Computed values

formula & symmetry & case & theory & result \\
\hline
MgCd₂NpO₆ & No. 14 & - & DFT-r2SCAN & hull distance 0.0 meV/atom; cohesive energy per atom 4.87 eV/atom; mass density 7.85 g cm⁻³; E_form (SOC) -2.369 eV/atom \\
zinc-blende GaP & F-43m & Zn on Ga's site, in the growth that favours it most & r2SCAN with HSE06 band edges & defect formation energy of the 0 charge state for EF at the valence band edge 0.91 eV; defect formation energy of the -1 charge state for EF at the valence band edge 0.97 eV \\
Cu₂GaBS₄ & No. 82 & holes & HSE06 + SOC & Seebeck coefficient (1e+18 cm⁻³ doping, 600 K) 727 μV/K; Seebeck coefficient (1e+19 cm⁻³ doping, 600 K) 529 μV/K; Seebeck coefficient (1e+20 cm⁻³ doping, 600 K) 335 μV/K; Seebeck coefficient (1e+21 cm⁻³ doping, 600 K) 163 μV/K \\
BaSnS2 & Pm & - & DFT-PBEsol & lowest zone-center optical phonon frequency (negative if imaginary) 63.86 1/cm \\
BaAu₂Se₂ & No. 141 & electrons & r2SCAN + SOC & Seebeck coefficient (1e+18 cm⁻³ doping, 600 K) -542 μV/K; Seebeck coefficient (1e+19 cm⁻³ doping, 600 K) -345 μV/K; Seebeck coefficient (1e+20 cm⁻³ doping, 600 K) -160 μV/K; Seebeck coefficient (1e+21 cm⁻³ doping, 600 K) -47 μV/K \\
Pt2AgS4 & I41/amd & Cl substituting for S, 1 in 16 & DFT-HSE06 & near-Fermi-level density of states (DOS, window half-width ≈ 0.4 eV) 0.162 states/eV per atom \\
Cu₇Si₂ & No. 164 & - & DFT-r2SCAN & ρλ figure of merit along the worst transport axis 10.7 ×10⁻¹⁶ Ω m² \\
InGaS₂ & No. 156 & - & TASK & direction-averaged hole mass mh (harmonic mean) 0.605 m₀ \\